First-principles data

| crystal | symmetry | case | theory | remark | result | experiment |
|---|---|---|---|---|---|---|
| EuAg2GeSe4 | #23 | - | HSE | - | theoretical least direct gap 0.64 eV | - |
| Tm4O4(BO3)Cl | P21/c | - | r²SCAN | - | mean Bader basin volume (Tm) 12.5 Å³; mean Bader basin volume (B) 1.5 Å³; mean Bader basin volume (O) 13.6 Å³; mean Bader basin volume (Cl) 26.3 Å³ | - |
| lanthanum copper phosphide (La5Cu19P12) | #189 | - | r²SCAN | - | electrons per atom (filled shells, La 5d) 2.3; electrons per atom (filled shells, La 4f) 0.2; band centre from the Fermi level (filled shells, La 4f) -2.09 eV; electrons per atom (filled shells, Cu 3d) 9.7; band centre from the Fermi level (filled shells, Cu 3d) -3.35 eV; electrons per atom (filled shells, P 3p) 4.1 | - |
| C8H7ClO2S | #14 | - | HSE | - | theoretical band gap 3.97 eV | - |
| Cu5Sb2 | Ibam | - | r²SCAN | - | unscreened plasma energy of free electrons 5.03 eV; least unscreened plasma energy over polarisations 4.90 eV; lowest plasmon 14.88 eV; sunlight absorbed by an opaque piece 36 %; daylight through a 10 nm film 16 %; width of hyperbolic range 0.00 eV | - |
| T-yttrium tantalate | #88 | interstitial H, defect formation energy minimized over growth conditions | r2SCAN with HSE06 band edges | - | formation energy with Fermi level at valence band top (charge +1) -1.75 eV; formation energy with Fermi level at valence band top (charge -1) 6.30 eV | - |
| copper nickel oxide (CuNiO2) | #12 | (1 0 0) surface plane, d_slab = 12.1 Å | r²SCAN | doubtful | theoretical band gap 0.55 eV | CuNiO2 (phase not stated): band gap 2.4 eV (sol-gel film on p-Si) |
| hafnium nickel germanide (Hf4NiGe4) | #12 | - | r²SCAN | - | mean interband ε2 from 800 to 2500 nm 29 | - |